At the r²SCAN level, NaCa<sub>3</sub>RuO<sub>6</sub> [No. 167] shows a largest local moment of 1.55 μ_B, a saturation magnetic polarisation J<sub>s</sub> of 0.00 T and a ferromagnetic stabilization energy relative to the lowest competing magnetic order of -30 meV per magnetic atom.
According to r2SCAN+rVV10, Cu<sub>2</sub>O(SeO<sub>4</sub>) [No. 12] has a largest local moment of 0.64 μ_B, a saturation magnetic polarisation J<sub>s</sub> of 0.00 T and a ferromagnetic stabilization energy relative to the lowest competing magnetic order of -16.9 meV per magnetic atom.